First-principles data

r2SCAN+U run on KAgMnF7 (space group R3) finished: conventional cell volume (hexagonal axes) = 416.1 Å³, number of formula units Z = 3, volume per atom = 13.87 Å³
r2SCAN+rVV10 run on beryllium telluride (space group P4_2/mnm) finished: conventional cell volume = 187.9 Å³, number of atoms in the cell = 8
r2SCAN+rVV10 run on Pt2Ge3 (space group Pnma) finished: conventional cell volume (20 atoms) = 347.6 Å³, volume per atom = 17.38 Å³
N12 run on Ti3Fe2Zn (space group P4/mmm) finished: conventional cell volume (6 atoms) = 79.69 Å³
r2SCAN+SOC run on MgTiAu2 (space group P63/mmc) finished: conventional cell volume = 142.8 Å³, number of formula units Z = 2, volume per atom = 17.85 Å³
DFT-PBEsol run on In2ClI (space group C2/m) finished: conventional cell volume = 503.6 Å³, number of formula units Z = 4, volume per atom = 31.48 Å³
DFT (LDA) run on rock-salt cesium bromide finished: conventional cell volume = 345.3 Å³, number of atoms in the cell = 8, volume per atom = 43.16 Å³
r2SCAN+rVV10 run on Mn2CrSbS6 (space group P1) finished: conventional cell volume (60 atoms) = 1223 Å³, volume per atom = 20.39 Å³
optB88-vdW run on SnSeS4 (space group P2/m) finished: conventional cell volume (Z = 1) = 135.7 Å³
DFT-PBEsol run on ZrVNi2Ge4 (space group P4mm) finished: conventional cell volume (Z = 1) = 116.8 Å³, volume per atom = 14.60 Å³
vdW-DF2 run on α-lanthanum sesquisulfide finished: conventional cell volume = 542.2 Å³, number of formula units Z = 4
DFT-r2SCAN run on HfTe4 (space group P4/mcc) finished: conventional cell volume (10 atoms) = 323.4 Å³, volume per atom = 32.34 Å³
MACE-MPA-0 (machine-learned potential) run on IrRhCo2 (space group P2/m) finished: conventional cell volume = 53.45 Å³, number of formula units Z = 1
DFT-HSE06 run on RaCd2Sb2 (space group P-3m1) finished: conventional cell volume = 169.9 Å³, number of atoms in the cell = 5
PET-OMat-S (machine-learned potential) run on YAuGe (space group P6_3mc) finished: conventional cell volume = 127.3 Å³, number of formula units Z = 2
DFT-PBEsol run on LaHgSi (space group I4_1md) finished: conventional cell volume = 288.4 Å³, number of atoms in the cell = 12
mBEEF run on Zr2S (space group P6_3/mmc) finished: conventional cell volume (Z = 2) = 121.6 Å³
GFN1-xTB (tight binding) run on SiGe (space group I-4m2) finished: conventional cell volume = 71.50 Å³, number of formula units Z = 2
DFT-r2SCAN run on PrOs2P2 (space group P3_221) finished: conventional cell volume = 272.1 Å³, number of formula units Z = 3, volume per atom = 18.14 Å³
DFT-r2SCAN run on MnVF6 (space group R-3) finished: conventional cell volume (hexagonal axes, 24 atoms) = 308.9 Å³, volume per atom = 12.87 Å³
r2SCAN+rVV10 run on Tl2SrCdF6 (space group Pmma) finished: conventional cell volume (Z = 2) = 346.8 Å³, volume per atom = 17.34 Å³
rev-vdW-DF2 run on Ga2SeS (space group C2/m) finished: conventional cell volume (16 atoms) = 375.1 Å³, volume per atom = 23.45 Å³
DFT-PBE run on La2YAlO6 (space group P-6m2) finished: conventional cell volume = 153.8 Å³, number of formula units Z = 1
DFT (LDA) run on Ag5SbS4 (space group Cmc2_1) (remark: it relaxed far from the starting structure) finished: conventional cell volume (Z = 4) = 758.0 Å³